| compound | space group | system | method | remark | result |
|---|---|---|---|---|---|
| ordered Mg0.125Zn0.875Se | F-43m | electrons | r2SCAN+SOC | - | Seebeck coefficient at 600 K and a carrier concentration of 1e+18 cm⁻³ -330 μV K⁻¹; Seebeck coefficient at 600 K and a carrier concentration of 1e+19 cm⁻³ -151 μV K⁻¹; Seebeck coefficient at 600 K and a carrier concentration of 1e+20 cm⁻³ -46 μV K⁻¹ |
| CrNi3P4 | Pm | - | DFT-r2SCAN | metallic, and in good metals electrons carry most of the heat | Pugh ratio (K/G) 1.59; vl 6.50 km/s; shear-wave speed cs 3.81 km/s; Debye-averaged speed of sound 4.22 km/s; θ_Debye 546 K; lower limit of lattice thermal conductivity 1.5 W/(m K) |
| Cu4Se3 | I41/amd | - | LAK | doubtful: the average over energy may be far from the value at the Fermi level itself, and can even change the other way | density of states within about 0.4 eV of the Fermi energy 0.394 states/eV per atom |
| La3AgGeS7 | P63 | - | DFT-r2SCAN | - | Pugh ratio (K/G) 1.95; vl 4.74 km/s; shear-wave speed cs 2.62 km/s; Debye-averaged speed of sound 2.92 km/s; θ_Debye 304 K; lower limit of lattice thermal conductivity 0.68 W/(m K) |
| SrRhPdSn2 | P4/nmm | - | DFT-r2SCAN | - | EFG Vzz (Sr) 1.11 ×10²¹ V/m²; asymmetry parameter of the electric field gradient at Sr 0.00; Sr quadrupolar coupling magnitude 8.22 MHz; highest NQR transition frequency for Sr 1.37 MHz; EFG Vzz (Rh) -0.39 ×10²¹ V/m²; asymmetry parameter of the electric field gradient at Rh 0.00 |
| Y2Pt2Ag | Immm | - | DFT-HSE06 | - | density of states within about 0.2 eV of the Fermi energy 0.401 states/eV per atom |
| rock-salt CdS | Fm-3m | +1% biaxial strain in the (110) plane | HISS | - | lowest zone-center optical phonon frequency (negative if imaginary) 103.0 cm^-1 |
| Ni8Ge2As | C2/m | - | DFT-r2SCAN | - | Ni 3d projected DOS at the Fermi level (states/eV per Ni atom) 0.61; Ge 4s projected DOS at the Fermi level (states/eV per Ge atom) 0.051; Ge 4p projected DOS at the Fermi level (states/eV per Ge atom) 0.28; As 4s projected DOS at the Fermi level (states/eV per As atom) 0.051; As 4p projected DOS at the Fermi level (states/eV per As atom) 0.30 |
| SrMg2Zn9 | R-3m | - | DFT-r2SCAN | - | EFG Vzz (Sr) 2.17 ×10²¹ V/m²; asymmetry parameter of the electric field gradient at Sr 0.00; Sr quadrupolar coupling magnitude 16.0 MHz; highest NQR transition frequency for Sr 2.67 MHz; EFG Vzz (Mg) 0.01 ×10²¹ V/m² |
| Sr3Pt2In3 | C2/m | - | DFT-r2SCAN | - | number of electrons in occupied 5d states per Pt atom 9.2; DOS-weighted average of E − EF over occupied Pt 5d states -3.09 eV; number of electrons in occupied 5s states per In atom 1.5; DOS-weighted average of E − EF over occupied In 5s states -5.33 eV; number of electrons in occupied 5p states per In atom 2.5; DOS-weighted average of E − EF over occupied In 5p states -1.88 eV |
| (10-10)-oriented Zr5Pb3S surface | P63/mcm | Pb termination above Zr | DFT-r2SCAN | - | WF 4.26 eV |
| Sc2Rh5Ir | Pbam | - | DFT-r2SCAN | - | C_abs/V of a small sphere in water (400–700 nm) 15 μm²/μm³; C_abs/V of a small sphere in water (700–1350 nm) 2.0 μm²/μm³ |
| GaAs0.25P0.75/In0.0625Al0.9375As0.3125P0.6875 on In0.1875Ga0.8125P(001) | - | - | HSE06+SOC | - | CBO (second layer relative to the first layer) -0.464 eV; VBO (first layer relative to the second layer) 0.488 eV; calculated band gap Eg of the first layer 2.02 eV; calculated band gap Eg of the second layer 2.05 eV |
| Sr2Au4ZnSi3 | P-4m2 | - | DFT-r2SCAN | - | interband imaginary permittivity ε″ at 0.5 eV 43; interband imaginary permittivity ε″ at 0.75 eV 29; interband imaginary permittivity ε″ at 1 eV 22; interband imaginary permittivity ε″ at 1.25 eV 18; interband imaginary permittivity ε″ at 1.5 eV 16; interband imaginary permittivity ε″ at 2 eV 16 |
| sulvanite Cu3NbTe4 | P-43m | - | DFT-r2SCAN | - | magnetic moment 0.00 μB per atom |
| LuBi3O6 | R-3 | - | DFT-r2SCAN | - | dimensionless Fröhlich coupling strength for electrons 3.19; polaronic binding energy of a conduction electron 162 meV; conduction-band polaron mass 2.6 m₀; hole–LO-phonon Fröhlich coupling αh 3.58; polaronic binding energy of a hole 183 meV; hole polaron effective mass 3.7 m₀ |